According to r2SCAN, hexagonal PuMnGe (space group P63/mmc, hexagonal) has a unit cell volume (6 atoms) of 117.1 Å³.

According to PBE, SnPbSe2 (space group P4/mmm) has a unit cell volume (Z = 1) of 115.3 Å³.